At the HSEsol level, NiPt3Cu8 (P-3m1) shows a unit cell volume (Z = 1) of 148.3 Å³. At the SCAN+rVV10 level, CaCu2P2 (P-3m1) shows a unit cell volume of 85.12 Å³ and a number of formula units Z of 1. According to r²SCAN+rVV10, ZrTiNb3In (P4mm) has a unit cell volume (Z = 1) of 114.4 Å³. According to DFT-HSE06, K2AgAuCl5F (Fmm2) has a unit cell volume (40 atoms) of 1103 Å³. At the MS2 level, BaSn2S5 (Pccn) shows a unit cell volume (Z = 4) of 833.9 Å³. At the DFT-r2SCAN level, NaSrAlH6 (P3m1) shows a unit cell volume (9 atoms) of 96.21 Å³. At the r²SCAN+D4 level, Cd2Mg3ZnS6 (Cm) shows a unit cell volume (24 atoms) of 546.6 Å³. According to r²SCAN+rVV10, CsRbAg (R3m) has a unit cell volume (hexagonal axes) of 586.4 Å³ and a number of formula units Z of 3. At the DFT (LDA) level, ordered NaMg0.5Hg0.5 (P63/mmc) shows a unit cell volume (8 atoms) of 197.2 Å³. At the MEAM (force field) level, MnNi3 (I4/mmm) (remark: not the ground state) shows a unit cell volume (Z = 2) of 90.46 Å³ and a volume per atom of 11.31 Å³. According to DFT-r2SCAN, Co18Ni14IrCu11 (R3m) has a unit cell volume (hexagonal axes, 132 atoms) of 1439 Å³. According to DFT-r2SCAN, SmS2 (C2/m) has a unit cell volume (12 atoms) of 291.7 Å³ and a volume per atom of 24.31 Å³. At the DFT-r2SCAN level, LiZrPdAl (F-43m) shows a unit cell volume (Z = 4) of 254.7 Å³. According to HSE06+D3(BJ), ZrTiVS6 (P3m1) has a unit cell volume of 167.8 Å³ and a number of atoms in the cell of 9. At the PET-OMAD-S (machine-learned potential) level, Au2PbP2 (Cmcm) shows a unit cell volume (20 atoms) of 412.6 Å³ and a volume per atom of 20.63 Å³. At the r²SCAN+rVV10 level, Y2TcO4 (Cmce) shows a unit cell volume (Z = 4) of 372.7 Å³ and a volume per atom of 13.31 Å³. According to PET-OMat-S+D3(BJ) (machine-learned potential), ScYN2 (C2) has a unit cell volume (Z = 6) of 308.0 Å³ and a volume per atom of 12.84 Å³. At the DFT-PBEsol level, NbZrGe2O8 (P-4m2) shows a unit cell volume (12 atoms) of 126.2 Å³ and a volume per atom of 10.52 Å³. At the DFT-r2SCAN level, Mn4Al11 (P-1) shows a unit cell volume (Z = 1) of 213.0 Å³. According to r²SCAN+U, Fe2F7 (Imma) has a unit cell volume (36 atoms) of 494.3 Å³. According to DFT (LDA), NbTe2 (R3m) has a unit cell volume (hexagonal axes) of 221.8 Å³ and a number of formula units Z of 3. At the DFT-r2SCAN level, ScSi2O6 (P2/c) shows a unit cell volume (Z = 4) of 475.9 Å³. According to DFT-PBE, MgCu2-type ScAl2 has a unit cell volume (24 atoms) of 437.0 Å³. At the DFT-r2SCAN level, Y5Ta2O12 (C2/m) shows a unit cell volume of 509.6 Å³ and a number of atoms in the cell of 38. According to PET-OMat-S (machine-learned potential), HfZrCN (I-4m2) has a unit cell volume (Z = 4) of 197.5 Å³. At the HISS level, B8 AlAs shows a unit cell volume (4 atoms) of 70.92 Å³. According to r²SCAN+rVV10, Sn2Ge3SeTe4 (R3m) has a unit cell volume (hexagonal axes) of 843.6 Å³ and a number of atoms in the cell of 30. According to OFR2, TiTe4 (P4/mcc) has a unit cell volume (10 atoms) of 288.8 Å³. According to DFT-PBEsol, CLYC (Cs2LiYCl6) has a unit cell volume of 1109 Å³ and a number of formula units Z of 4. At the BEEF-vdW level, NbTiCo10 (R-3) (remark: doubtful) shows a unit cell volume (hexagonal axes) of 424.2 Å³, a number of atoms in the cell of 36 and a volume per atom of 11.78 Å³. At the PET-MAD-S 1.6+D3(BJ) (machine-learned potential) level, NaAlP2Se4S2 (P1) shows a unit cell volume (10 atoms) of 229.7 Å³. At the PET-MAD-S 1.6 (machine-learned potential) level, BaAgCl6 (R-3m) shows a unit cell volume (hexagonal axes) of 630.5 Å³ and a number of atoms in the cell of 24.